Within r2SCANh, lithium silver oxide (Li3AgO2) [Ibam] is found to have a unit-cell volume of 248.9 Å³, a number of formula units Z of 4 and a volume per atom of 10.37 Å³.

rubidium iridium sulfide (RbIrS2) [R-3m] was studied in optB88-vdW, where its volume of the unit cell (hexagonal axes) equals 256.1 Å³, its number of atoms in the cell equals 12 and its volume per atom equals 21.34 Å³.